* Sc$_{4}$Mg$_{3}$Pd (P4/mmm, #123): r²SCAN V$_{zz}$ at the Pd nucleus -4.15 ×10²¹ V/m², Pd-site field-gradient asymmetry parameter 0.00, size of the Pd NMR quadrupolar coupling C$_{Q}$ 66.3 MHz, highest-frequency Pd NQR line 19.9 MHz
* VRhZn (P4/nmm, #129): PET-OMAD-S (machine-learned potential) softest optical mode frequency at q = 0 (negative if unstable) 102.5 cm-1
* SbSe$_{2}$ (Cm, #8): HSE06 theoretical electronic band gap 0.89 eV
* amorphous As15Ge7Se78: r²SCAN+rVV10 (remark: a learned potential made the glass; this method failed its lab check; its conductivities tend to be low) AF thermal conductivity at 600 K 0.138 W m-1 K-1
* PtAlTaO6 (P42nm), electrons: r²SCAN with spin–orbit coupling (PF/τ)_max (300 K) 15 ×10¹⁰ W/(m K² s), (PF/τ)_max (600 K) 38 ×10¹⁰ W/(m K² s), (PF/τ)_max (900 K) 57 ×10¹⁰ W/(m K² s)
* tantalum oxytriiodide (C2/m, #12): r²SCAN+D3(BJ) mean bond length between the Ta site and its 2 nearest neighbours 1.938 Å
* SrWON$_{2}$ (Pca2$_{1}$, #29), at 600 K: r²SCAN lattice thermal conductivity κ$_{L}$ of an individual 100 nm crystallite along the a axis 3.2 W m-1 K-1, κ$_{L}$ along b in a single 100 nm grain 3.0 W m-1 K-1, lattice thermal conductivity along the c axis within a single 100 nm grain 2.6 W m-1 K-1
* Zr2RuO6 (I4/mmm): r²SCAN formation enthalpy -2.69 eV/atom
* Sn$_{4}$S$_{5}$ (I4/m, #87): PBEsol formation enthalpy -0.43 eV/atom
* C$_{11}$H$_{14}$BrNO$_{3}$S (P$\bar{1}$, #2): r²SCAN+rVV10 slope of E$_{g}$ versus pressure -78.3 meV/GPa, theoretical V(dE_g/dV) 0.86 eV, theoretical change in the smallest direct energy gap per unit volumetric strain 0.61 eV, bulk modulus −V(∂P/∂V) 11.0 GPa
* LaYMg (I4mm, #107): r²SCAN interband imaginary permittivity ε″ at 0.5 eV 68, interband imaginary permittivity ε″ at 0.75 eV 60, interband imaginary permittivity ε″ at 1 eV 42, interband imaginary permittivity ε″ at 1.25 eV 24, interband imaginary permittivity ε″ at 1.5 eV 27, interband imaginary permittivity ε″ at 2 eV 21
* Sr$_{2}$LaYSe$_{4}$ (P2/m, #10): r²SCAN+rVV10 reflectance at 450 nm 9 %, reflectance at 550 nm 9 %, reflectance at 633 nm 14 %, reflectance at 650 nm 14 %
* InW$_{3}$Te$_{3}$ (P6$_{3}$/m, #176): r²SCAN+rVV10 V$_{zz}$ at the In nucleus 0.23 ×10²¹ V/m², In-site field-gradient asymmetry parameter 0.00, size of the In NMR quadrupolar coupling C$_{Q}$ 4.26 MHz, highest-frequency In NQR line 0.710 MHz, V$_{zz}$ at the W nucleus -25.6 ×10²¹ V/m², W-site field-gradient asymmetry parameter 0.08
* Nb14RhGa (Cmmm): r²SCAN DOS at E$_{F}$ 0.87 per eV per atom
* iron diselenide (Pa$\bar{3}$, #205): HSE06 with spin–orbit coupling number density of carriers of each sign without doping at 900 K 1.4e+16 per cm³
* CuHg2AlTe4 (Pmn21), Al vacancy, in the growth that favours it most: r²SCAN+rVV10 with HSE06 band edges (remark: further charges may be stable) ΔH$_{f}$ (E$_{F}$ = E$_{VBM}$ + E$_{g}$/2) 1.03 eV